SiP2Se6 in R3, conduction-band electrons by r2SCAN + spin-orbit coupling => Seebeck coefficient at 900 K and a carrier concentration of 1e+18 cm⁻³ -530 uV/K, Seebeck coefficient at 900 K and a carrier concentration of 1e+19 cm⁻³ -340 uV/K, Seebeck coefficient at 900 K and a carrier concentration of 1e+20 cm⁻³ -191 uV/K, Seebeck coefficient at 900 K and a carrier concentration of 1e+21 cm⁻³ -119 uV/K
2H-WSe2 in P63/mmc, electrons by HSE06 + spin-orbit coupling => Seebeck coefficient at 900 K and a carrier concentration of 1e+18 cm⁻³ -711 uV/K, Seebeck coefficient at 900 K and a carrier concentration of 1e+19 cm⁻³ -514 uV/K, Seebeck coefficient at 900 K and a carrier concentration of 1e+20 cm⁻³ -318 uV/K, Seebeck coefficient at 900 K and a carrier concentration of 1e+21 cm⁻³ -145 uV/K
karrooite (MgTi2O5) in Cmcm, hole transport by HSE06 + spin-orbit coupling => Seebeck coefficient at 900 K and a carrier concentration of 1e+18 cm⁻³ 844 uV/K, Seebeck coefficient at 900 K and a carrier concentration of 1e+19 cm⁻³ 646 uV/K, Seebeck coefficient at 900 K and a carrier concentration of 1e+20 cm⁻³ 448 uV/K, Seebeck coefficient at 900 K and a carrier concentration of 1e+21 cm⁻³ 256 uV/K
Hf3Ir5B2 in P4/mbm, holes by HSE06 + spin-orbit coupling => Seebeck coefficient at 900 K and a carrier concentration of 1e+18 cm⁻³ -2 uV/K, Seebeck coefficient at 900 K and a carrier concentration of 1e+19 cm⁻³ -2 uV/K, Seebeck coefficient at 900 K and a carrier concentration of 1e+20 cm⁻³ -2 uV/K, Seebeck coefficient at 900 K and a carrier concentration of 1e+21 cm⁻³ -5 uV/K
olivine-type CaYGaO4 in Pnma, hole transport by r2SCAN + spin-orbit coupling => Seebeck coefficient at 900 K and a carrier concentration of 1e+18 cm⁻³ 827 uV/K, Seebeck coefficient at 900 K and a carrier concentration of 1e+19 cm⁻³ 628 uV/K, Seebeck coefficient at 900 K and a carrier concentration of 1e+20 cm⁻³ 430 uV/K, Seebeck coefficient at 900 K and a carrier concentration of 1e+21 cm⁻³ 232 uV/K
C6H6AgClN4O4 in P-1, holes by r2SCAN + spin-orbit coupling => Seebeck coefficient at 900 K and a carrier concentration of 1e+18 cm⁻³ 781 uV/K, Seebeck coefficient at 900 K and a carrier concentration of 1e+19 cm⁻³ 582 uV/K, Seebeck coefficient at 900 K and a carrier concentration of 1e+20 cm⁻³ 384 uV/K, Seebeck coefficient at 900 K and a carrier concentration of 1e+21 cm⁻³ 181 uV/K
Cd(C4H3N2Cl)2(SCN)2 in P-1, hole transport by HSE06 + spin-orbit coupling (remark: The holes are so heavy that they may hop rather than move in bands, which the calculation assumes) => Seebeck coefficient at 900 K and a carrier concentration of 1e+18 cm⁻³ 769 uV/K, Seebeck coefficient at 900 K and a carrier concentration of 1e+19 cm⁻³ 571 uV/K, Seebeck coefficient at 900 K and a carrier concentration of 1e+20 cm⁻³ 372 uV/K, Seebeck coefficient at 900 K and a carrier concentration of 1e+21 cm⁻³ 168 uV/K
Sn2OF5 in C2/m, hole transport by HSE06 + spin-orbit coupling => Seebeck coefficient at 900 K and a carrier concentration of 1e+18 cm⁻³ 782 uV/K, Seebeck coefficient at 900 K and a carrier concentration of 1e+19 cm⁻³ 584 uV/K, Seebeck coefficient at 900 K and a carrier concentration of 1e+20 cm⁻³ 385 uV/K, Seebeck coefficient at 900 K and a carrier concentration of 1e+21 cm⁻³ 182 uV/K
CoAsS in Pmn2_1, conduction-band electrons by r2SCAN + spin-orbit coupling (remark: The undoped crystal's own electrons and holes change the coefficient by 10 μV/K or more up to 10¹⁹ per cm³ at 300 K, up to 10²⁰ at 600 K and up to 10²⁰ at 900 K, and the second set's often at heavier doping and lower temperature too. Those values, of which some even have their sign reversed, hang on the gap, and on giving electrons and holes the same relaxation time. r2SCAN usually makes a gap too narrow. HSE06 gives these bands a gap of 0.78 eV) => Seebeck coefficient at 900 K and a carrier concentration of 1e+18 cm⁻³ 14 uV/K, Seebeck coefficient at 900 K and a carrier concentration of 1e+19 cm⁻³ 3 uV/K, Seebeck coefficient at 900 K and a carrier concentration of 1e+20 cm⁻³ -96 uV/K, Seebeck coefficient at 900 K and a carrier concentration of 1e+21 cm⁻³ -156 uV/K
Cd5Te4S in R3m, conduction-band electrons by HSE06 + spin-orbit coupling => Seebeck coefficient at 900 K and a carrier concentration of 1e+18 cm⁻³ -382 uV/K, Seebeck coefficient at 900 K and a carrier concentration of 1e+19 cm⁻³ -200 uV/K, Seebeck coefficient at 900 K and a carrier concentration of 1e+20 cm⁻³ -67 uV/K
Ba2DyNbO6 in Fm-3m, hole transport by r2SCAN + spin-orbit coupling => Seebeck coefficient at 900 K and a carrier concentration of 1e+18 cm⁻³ 860 uV/K, Seebeck coefficient at 900 K and a carrier concentration of 1e+19 cm⁻³ 662 uV/K, Seebeck coefficient at 900 K and a carrier concentration of 1e+20 cm⁻³ 463 uV/K, Seebeck coefficient at 900 K and a carrier concentration of 1e+21 cm⁻³ 266 uV/K
high-temperature BaSiO3, hole transport by r2SCAN + spin-orbit coupling (remark: The holes are so heavy that they may hop rather than move in bands, which the calculation assumes) => Seebeck coefficient at 900 K and a carrier concentration of 1e+18 cm⁻³ 862 uV/K, Seebeck coefficient at 900 K and a carrier concentration of 1e+19 cm⁻³ 664 uV/K, Seebeck coefficient at 900 K and a carrier concentration of 1e+20 cm⁻³ 465 uV/K, Seebeck coefficient at 900 K and a carrier concentration of 1e+21 cm⁻³ 267 uV/K
TiTa(PO4)3 in R3c, conduction-band electrons by r2SCAN + spin-orbit coupling (remark: The electrons are so heavy that they may hop rather than move in bands, which the calculation assumes) => Seebeck coefficient at 900 K and a carrier concentration of 1e+18 cm⁻³ -830 uV/K, Seebeck coefficient at 900 K and a carrier concentration of 1e+19 cm⁻³ -631 uV/K, Seebeck coefficient at 900 K and a carrier concentration of 1e+20 cm⁻³ -433 uV/K, Seebeck coefficient at 900 K and a carrier concentration of 1e+21 cm⁻³ -233 uV/K
double perovskite LiLa2NbO6, conduction-band electrons by HSE06 + spin-orbit coupling => Seebeck coefficient at 900 K and a carrier concentration of 1e+18 cm⁻³ -792 uV/K, Seebeck coefficient at 900 K and a carrier concentration of 1e+19 cm⁻³ -593 uV/K, Seebeck coefficient at 900 K and a carrier concentration of 1e+20 cm⁻³ -395 uV/K, Seebeck coefficient at 900 K and a carrier concentration of 1e+21 cm⁻³ -200 uV/K
SrSiP2 in I-42d, conduction-band electrons by HSE06 + spin-orbit coupling => Seebeck coefficient at 900 K and a carrier concentration of 1e+18 cm⁻³ -752 uV/K, Seebeck coefficient at 900 K and a carrier concentration of 1e+19 cm⁻³ -554 uV/K, Seebeck coefficient at 900 K and a carrier concentration of 1e+20 cm⁻³ -357 uV/K, Seebeck coefficient at 900 K and a carrier concentration of 1e+21 cm⁻³ -168 uV/K
Cs2Pd3Se4 in Fmmm, hole transport by HSE06 + spin-orbit coupling => Seebeck coefficient at 900 K and a carrier concentration of 1e+18 cm⁻³ 732 uV/K, Seebeck coefficient at 900 K and a carrier concentration of 1e+19 cm⁻³ 533 uV/K, Seebeck coefficient at 900 K and a carrier concentration of 1e+20 cm⁻³ 335 uV/K, Seebeck coefficient at 900 K and a carrier concentration of 1e+21 cm⁻³ 139 uV/K